Computed values

According to r²SCAN+rVV10, W2MoTe4Se2 [P-6m2] has a unit cell volume of 222.0 Å³ and a number of formula units Z of 1.
According to WC, V3Al [Pm-3n] has a cell volume of 108.4 Å³, a number of formula units Z of 2 and a volume per atom of 13.55 Å³.
According to DFT-r2SCAN, RbMn2AsTe [I4mm] has a cell volume V (10 atoms) of 279.3 Å³ and a volume per atom of 27.93 Å³.
At the DFT-r2SCAN level, zircon-type TmAsO4 shows a cell volume V (Z = 4) of 302.2 Å³.